Compound	Space group	Theory	Result
zinc-blende SiGe	F-43m	PET-MAD-S 1.6 (machine-learned potential)	conventional cell volume 171.3 Å³; number of atoms in the cell 8
NiBi2	#164	r2SCAN+rVV10	unit cell volume (Z = 1) 73.29 Å³; volume per atom 24.43 Å³
TaV2B4	#71	r²SCAN	cell volume (Z = 2) 127.1 Å³; volume per atom 9.080 Å³
CaMgPCl	#160	MACE-MPA-0+D3(BJ) (machine-learned potential)	unit-cell volume (hexagonal axes) 269.6 Å³; number of atoms in the cell 12; volume per atom 22.47 Å³
La2Zr2O5Te2	#139	r²SCAN	cell volume V 465.7 Å³; number of formula units Z 2
AlGaSb2	#21	r²SCAN	cell volume V 187.9 Å³; number of formula units Z 2
CrNi6Al	#123	MACE-MPA-0 (machine-learned potential)	unit cell volume (8 atoms) 89.63 Å³
Ca2Ag4Al5	#71	r²SCAN	unit cell volume (22 atoms) 445.9 Å³
sodium dititanate	#12	SevenNet-0 (machine-learned potential)	unit cell volume (Z = 2) 256.3 Å³
Zr4CSb4	#139	MACE-MPA-0 (machine-learned potential)	cell volume V (Z = 2) 546.4 Å³
HgO	Pm-3n	AM05	unit cell volume 263.0 Å³; number of formula units Z 6
Nb3CoAl3Si2	#189	r²SCAN	volume of the unit cell (Z = 1) 131.5 Å³
Ag5Al3Sb4	#25	PET-MAD-S 1.6 (machine-learned potential)	conventional cell volume (12 atoms) 252.7 Å³; volume per atom 21.06 Å³
TiIrCoCu	F-43m	LDA	conventional cell volume (Z = 4) 197.7 Å³; volume per atom 12.35 Å³
8H-silicon carbide	-	PET-MAD-S 1.6 (machine-learned potential)	unit cell volume 165.6 Å³; number of atoms in the cell 16
CrWCo10	#8	SevenNet-0 (machine-learned potential)	volume of the conventional unit cell 268.1 Å³; number of atoms in the cell 24
Hf3PbO8	P-43m	PET-OMAD-S (machine-learned potential)	conventional cell volume (Z = 1) 134.5 Å³
Sr3AsBi	#221	CHGNet 0.3.0 (machine-learned potential)	cell volume (Z = 1) 197.8 Å³
Nb2CrMn3Ru6	#12	r²SCAN	unit cell volume 343.7 Å³; number of formula units Z 2
CoAlSi	P21/m	r²SCAN	unit-cell volume (6 atoms) 80.46 Å³
Cs2HgI	#63	LDA	volume of the conventional unit cell (16 atoms) 795.8 Å³; volume per atom 49.74 Å³
NaCa2GaO4	#121	vdW-DF3-opt1	unit cell volume 229.9 Å³; number of formula units Z 2
Ni2Mn3O8	C2/m	HSE06	volume of the unit cell 257.4 Å³; number of atoms in the cell 26; volume per atom 9.900 Å³
Sn3Se2Te	#164	PET-OMat-S (machine-learned potential)	cell volume 176.2 Å³; number of atoms in the cell 6
BaMgNH	#186	r²SCAN	cell volume 140.7 Å³; number of atoms in the cell 8; volume per atom 17.59 Å³
TiNbO4	#166	GGA-PBEsol	cell volume V (hexagonal axes, 18 atoms) 173.9 Å³
SrO	P63/mmc	rigid-ion Morse (force field)	unit cell volume (4 atoms) 68.66 Å³
CuAuBr2	#166	PET-OMat-S (machine-learned potential)	cell volume V (hexagonal axes) 261.3 Å³; number of formula units Z 3; volume per atom 21.77 Å³
YPSe	#62	r²SCAN	cell volume 520.8 Å³; number of atoms in the cell 24
sodium dichromate	#147	r2SCAN+rVV10	volume of the unit cell 264.9 Å³; number of formula units Z 2; volume per atom 12.04 Å³
SrPbLa4O8	#38	r²SCAN	unit cell volume 494.9 Å³; number of atoms in the cell 28
LaYO3	P-6m2	LDA	unit cell volume 98.94 Å³; number of formula units Z 1